Calculated properties

| crystal | space group | theory | result |
|---|---|---|---|
| V2Pd3Zn | P4/mmm, #123 | PBEsol | conventional cell volume 81.97 Å³; number of atoms in the cell 6 |
| WCu8 | I4/mmm | PBEsol | conventional cell volume 215.5 Å³; number of atoms in the cell 18; volume per atom 11.97 Å³ |
| Ca2MoO5 | C2, #5 | HSE06 | conventional cell volume (Z = 2) 241.8 Å³; volume per atom 15.11 Å³ |
| WRe8C | Pmn2_1, #31 | r2SCAN | conventional cell volume 277.8 Å³; number of atoms in the cell 20 |
| NaNbB4 | P6/mmm, #191 | PBE | conventional cell volume (Z = 1) 62.46 Å³; volume per atom 10.41 Å³ |
| In2Ga3AlP6 | P3m1, #156 | PBEsol | conventional cell volume (12 atoms) 262.6 Å³ |
| CaGaN | P4/nmm, #129 | PBEsol | conventional cell volume (Z = 2) 93.49 Å³ |
| zinc-blende ZnS | F-43m, #216 | PBEsol | conventional cell volume 153.5 Å³; number of atoms in the cell 8; volume per atom 19.19 Å³ |
| Sc3AgIn2 | P-3m1, #164 | PET-OMat-S (machine-learned potential) | conventional cell volume (12 atoms) 263.8 Å³; volume per atom 21.98 Å³ |
| Hf2Sn | I4/mcm, #140 | PBEsol | conventional cell volume 258.2 Å³; number of atoms in the cell 12 |
| Bi2FePd3O8 | P-1, #2 | r²SCAN+U | conventional cell volume (14 atoms) 177.0 Å³ |
| HfTaSi2C4 | P3m1, #156 | r²SCAN-L | conventional cell volume 101.6 Å³; number of atoms in the cell 8 |
| Bi2Cu3O6 | R-3m, #166 | r²SCAN+U+rVV10 | conventional cell volume (hexagonal axes, Z = 3) 491.0 Å³ |
| H6O2ICl | R3m, #160 | SevenNet-l3i5+D3(BJ) (machine-learned potential) | conventional cell volume (hexagonal axes, 30 atoms) 422.6 Å³; volume per atom 14.09 Å³ |
| Li2Mg30Zn8O39 | P4/mmm | r2SCAN | conventional cell volume 747.3 Å³; number of atoms in the cell 79 |
| Ge9Si | I-4 | LDA | conventional cell volume 431.7 Å³; number of formula units Z 2 |
| Ca2CuSe3 | Pnma | r2SCAN | conventional cell volume 571.4 Å³; number of formula units Z 4 |
| Ta3TiSi4 | Cmc21 | PBEsol | conventional cell volume (Z = 4) 476.0 Å³ |
| K5PaF9 | Cmc2_1, #36 | r2SCAN | conventional cell volume (Z = 4) 1044 Å³ |
| CaPbHf2O6 | Amm2, #38 | PBE | conventional cell volume 275.4 Å³; number of formula units Z 2 |
| NbC (niobium carbide) | P-6m2, #187 | PBE | conventional cell volume (Z = 1) 23.47 Å³; volume per atom 11.73 Å³ |
| Lu15In4NbN20 | R3m | r2SCAN | conventional cell volume (hexagonal axes) 1554 Å³; number of formula units Z 3 |
| Re2WTiTe8 | Pm, #6 | PBE+D3(BJ) | conventional cell volume 289.5 Å³; number of formula units Z 1 |
| CaInAsO | P6_3mc, #186 | PBEsol | conventional cell volume (Z = 2) 167.1 Å³ |
| Cs4AuI2Cl | P2/m, #10 | r²SCAN+D3(BJ)-ATM+SOC | conventional cell volume (8 atoms) 404.0 Å³ |
| Ho2Mn4Tl5 | P21/m | PBE | conventional cell volume 494.3 Å³; number of atoms in the cell 22; volume per atom 22.47 Å³ |
| Ce2BiO2 | I4/mmm, #139 | PBEsol | conventional cell volume 201.6 Å³; number of atoms in the cell 10 |
| CsPCl6 | F-43m, #216 | r2SCAN | conventional cell volume (Z = 4) 1068 Å³; volume per atom 33.38 Å³ |
| LiW2O4 | Fd-3m, #227 | PBEsol | conventional cell volume (56 atoms) 571.8 Å³ |
| Hf3Ta3Al6C10 | P-3m1, #164 | PET-OMat-S (machine-learned potential) | conventional cell volume 256.0 Å³; number of atoms in the cell 22 |
| EuOs4B4 | P4_2/n, #86 | PBE | conventional cell volume (Z = 2) 231.5 Å³ |
| Rb2MgCaF6 | Fm-3m | PET-MAD-S 1.6 (machine-learned potential) | conventional cell volume (Z = 4) 611.0 Å³ |